cubic In3Al5O12 in #230, H_i by derived from HSE06, and from a hydrogen-like model (on r2SCAN's band mass), and from the study of a defect (r2SCAN, against HSE06's band edges) => formation energy of H⁺ at hydrogen's donor level 2.28 eV